HSE run on calcium aluminum tin oxide Ca2Al2Sn2O9 (Pbcn) finished: total magnetic moment = 0.00 μB/formula unit
r²SCAN run on sodium mercury telluride Na4HgTe2 (P4/mmm) finished: total magnetic moment = 0.00 μB/formula unit
r²SCAN run on zinc iridium tantalum oxide ZnIrTaO6 (P4_2nm) finished: magnetic moment per formula unit = 0.00 μB
r²SCAN run on LaNb7O12 (P21/c) finished: magnetic moment = 0.00 μB per formula unit
TM run on Cs2CuMnCl6 (I4/mmm) finished: net magnetic moment = 4.0 μB/formula unit
r²SCAN run on YGeBO5 (C2/c) finished: total magnetization = 0.00 μB per formula unit
r2SCAN+rVV10 run on BiScSnO6 (P2/c) finished: total magnetic moment per formula unit = 0.00 μB
r²SCAN run on Na-Co-Sn compound Na2CoSn5 (I-42d) finished: net magnetic moment per f.u. = 0.00 μ_B
r²SCAN run on La-Co-Ga compound LaCo6Ga12 (R-3m) finished: magnetic moment = 0.00 μB per formula unit
LDA+U run on KVS2O8 (C2/m) (remark: other calculations of this phase find no net moment) finished: net moment per formula unit = 2.00 μB
BLYP run on cobalt tin nitride CoSnN2 (P3m1) (remark: another spin order may be lower) finished: total magnetic moment = 2.02 μB/formula unit
r²SCAN run on CsLiH2 (Fd-3m) finished: net moment = 0.00 μB/formula unit
GGA-PBE run on cesium vanadium molybdenum oxide CsVMo2O8 (P-3m1) finished: total magnetic moment = 2.00 μB per formula unit
GGA-PBE run on sodium cobalt oxide NaCoO2 (Pmmn) (remark: doubtful; another spin order may be lower) finished: total magnetic moment = 0.71 μB/formula unit
PBE+U run on Cs4NiGe2O7 (P-1) finished: net magnetic moment = 0.00 μB per formula unit
r2SCAN+rVV10 run on C4H6BCrF5N2 (C2/c) finished: total magnetic moment = 0.00 μB/formula unit
r²SCAN run on Co-Pt compound Co3Pt (P-6m2) finished: net magnetic moment = 5.89 μB per formula unit
r2SCAN+rVV10 run on Ba-Cu compound BaCu (P6_3/mmc) finished: magnetic moment = 0.00 μB per formula unit
revTPSS run on trippkeite CuAs2O4 finished: net magnetic moment = 1.00 μB/formula unit
r²SCAN run on CaMnPH (P4/nmm) finished: total spin moment per formula unit = 0.00 μB
r²SCAN run on nickel aluminum oxide Ni3AlO6 (P-3m1) (remark: the magnetic order is undecided) finished: net magnetic moment = 3.0 μB/formula unit
r2SCAN+U run on perovskite KNiF3 (Pm-3m) finished: magnetic moment per formula unit = 0.00 μB
r2SCAN+U run on rubidium copper oxide Rb3Cu2O5 (Cmcm) (remark: the magnetic order is undecided) finished: net moment = 1.0 μB/formula unit
r²SCAN run on Ti-Ni-Ga compound Ti12NiGa3 (Pmmm) finished: magnetic moment per formula unit = 0.00 μB